Calculated properties

Ti4ZnN2 (titanium zinc nitride) (Cmcm), (011)-oriented surface | DFT (r2SCAN) | surface energy per unit area 2.23 J/m2